At the r²SCAN+rVV10 level, amorphous B60H40 (1.435 g/cc) (remark: a learned potential made the glass) shows a mean Born charge (B) of 0.12 e and a mean Born charge (H) of -0.17 e.

At the r²SCAN+rVV10 level, amorphous (HfO2)0.571(SiO2)0.254(Al2O3)0.058(MgO)0.116 (remark: a learned potential made the glass) shows a mean Born charge (Al) of 2.98 e, a mean Born charge (Hf) of 4.76 e, a mean Born charge (Mg) of 2.19 e, a mean Born charge (O) of -2.15 e and a mean Born charge (Si) of 3.43 e.

According to r²SCAN+rVV10, amorphous (Ta2O5)0.692(La2O3)0.178(SiO2)0.131 (remark: a learned potential made the glass) has a mean Born charge (La) of 4.49 e, a mean Born charge (O) of -2.41 e, a mean Born charge (Si) of 3.73 e and a mean Born charge (Ta) of 5.89 e.

At the r²SCAN+rVV10 level, amorphous (B2O3)0.6(Al2O3)0.218(BaO)0.182 (remark: a learned potential made the glass) shows a mean Born charge (Al) of 2.74 e, a mean Born charge (B) of 2.15 e, a mean Born charge (Ba) of 2.63 e and a mean Born charge (O) of -1.61 e.

According to r²SCAN+rVV10, amorphous (Ta2O5)0.58(La2O3)0.42 (remark: a learned potential made the glass) has a mean Born charge (La) of 4.38 e, a mean Born charge (O) of -2.46 e and a mean Born charge (Ta) of 5.69 e.

According to r²SCAN+rVV10, amorphous (B2O3)0.439(SiO2)0.403(ZrO2)0.158 (remark: a learned potential made the glass) has a mean Born charge (B) of 2.29 e, a mean Born charge (O) of -1.66 e, a mean Born charge (Si) of 3.38 e and a mean Born charge (Zr) of 4.37 e.

According to r²SCAN+rVV10, amorphous Ge28Sb17Se55 (remark: a learned potential made the glass) has a mean Born charge (Ge) of 2.19 e, a mean Born charge (Sb) of 2.45 e and a mean Born charge (Se) of -1.88 e.

According to r²SCAN+rVV10, amorphous Al2O3–SiO2 (72.4 mol% Al2O3, 27.6 mol% SiO2) (remark: a learned potential made the glass) has a mean Born charge (Al) of 2.75 e, a mean Born charge (O) of -1.78 e and a mean Born charge (Si) of 3.18 e.

At the r²SCAN+rVV10 level, amorphous As14Se86 (remark: a learned potential made the glass) shows a mean Born charge (As) of 1.60 e and a mean Born charge (Se) of -0.26 e.

According to r²SCAN+rVV10, amorphous (Al2O3)0.575(SiO2)0.252(ZrO2)0.173 (remark: a learned potential made the glass) has a mean Born charge (Al) of 2.81 e, a mean Born charge (O) of -1.87 e, a mean Born charge (Si) of 3.23 e and a mean Born charge (Zr) of 4.46 e.

At the r²SCAN+rVV10 level, amorphous Hf0.7Al0.3O0.74N0.74 (remark: a learned potential made the glass) shows a mean Born charge (Al) of 2.88 e, a mean Born charge (Hf) of 4.73 e, a mean Born charge (N) of -3.11 e and a mean Born charge (O) of -2.54 e.

According to r²SCAN+rVV10, amorphous Si68Mg32 oxide (remark: a learned potential made the glass) has a mean Born charge (Mg) of 2.03 e, a mean Born charge (O) of -1.67 e and a mean Born charge (Si) of 3.16 e.

At the r²SCAN+rVV10 level, amorphous Si58La25Al17 oxynitride with 45% N (remark: a learned potential made the glass) shows a mean Born charge (Al) of 2.76 e, a mean Born charge (La) of 4.00 e, a mean Born charge (N) of -2.43 e, a mean Born charge (O) of -2.09 e and a mean Born charge (Si) of 3.13 e.

At the r²SCAN+rVV10 level, amorphous HfO2–TiO2–La2O3 (80.4 mol% HfO2, 13.8 mol% TiO2, 5.8 mol% La2O3) (remark: a learned potential made the glass) shows a mean Born charge (Hf) of 5.02 e, a mean Born charge (La) of 4.38 e, a mean Born charge (O) of -2.53 e and a mean Born charge (Ti) of 4.72 e.

At the r²SCAN+rVV10 level, amorphous Al50Hf33Y17 oxide (remark: a learned potential made the glass) shows a mean Born charge (Al) of 2.87 e, a mean Born charge (Hf) of 4.68 e, a mean Born charge (O) of -2.18 e and a mean Born charge (Y) of 3.74 e.

At the r²SCAN+rVV10 level, Si0.5Al0.29Hf0.21O1.855 glass (remark: a learned potential made the glass) shows a mean Born charge (Al) of 2.82 e, a mean Born charge (Hf) of 4.43 e, a mean Born charge (O) of -1.82 e and a mean Born charge (Si) of 3.29 e.